compound  space group  case  theory  remark  formation energy with Fermi level in mid gap [eV]
rutile O2Sn  -  Mg-on-Sn substitution, in the growth that favours it most  r2SCAN with HSE06 band edges  -  3.32
Ag2ZnSiSe4  I-4  interstitial H, in the growth that favours it most  r2SCAN with HSE06 band edges  -  1.59
Cd2HgS3  Cc  H at an interstitial site, in the growth that favours it most  r2SCAN+rVV10 with HSE06 band edges  -  1.06
moganite (O2Si)  -  Cu at an interstitial site, in the growth that favours it most  r2SCAN with HSE06 band edges  -  2.32
MgCd7Te8  F-43m  interstitial H, in the growth that favours it most  r2SCAN+rVV10 with HSE06 band edges  -  1.99
petedunnite (CaZnSi2O6)  C2/c  Zn vacancy, in the growth that favours it most  r2SCAN with HSE06 band edges  further charges may be stable  1.81
AlN2Sc  Pmc2_1  N on the Al site, in the growth that favours it most  r2SCAN with HSE06 band edges  -  6.26
CuGaSSe  I2_12_12_1  F-on-Se substitution, in the growth that favours it most  r2SCAN with HSE06 band edges  -  1.57
hafnon (HfO4Si)  -  H at an interstitial site, in the growth that favours it most  r2SCAN with HSE06 band edges  -  1.79
LuNaS2  R-3m  Cl-on-S substitution, in the growth that favours it most  r2SCAN with HSE06 band edges  further charges may be stable  -0.67
AgGeInTe4  I-4  Pr-on-Ag substitution, in the growth that favours it most  r2SCAN+rVV10 with HSE06 band edges  further charges may be stable  2.70
Ca3S2Se  P-3m1  Ca self-interstitial, in the growth that favours it most  r2SCAN with HSE06 band edges  further charges may be stable  2.12
Cu2GaInS4  I-4  Si-on-Ga substitution, in the growth that favours it most  r2SCAN with HSE06 band edges  -  0.33
Al2Cu2S3Te  C2  S on the Te site, in the growth that favours it most  r2SCAN with HSE06 band edges  Its formation energy is below zero at every Fermi level, so either the crystal takes up this defect in bulk, or a competing phase that would limit it isn't listed  -0.15
AlPS4  P-42c  Be-on-Al substitution, in the growth that favours it most  r2SCAN+rVV10 with HSE06 band edges  further charges may be stable  0.29
Ca2ZnN2  I4/mmm  Tm on Ca's site, in the growth that favours it most  r2SCAN with HSE06 band edges  further charges may be stable  0.35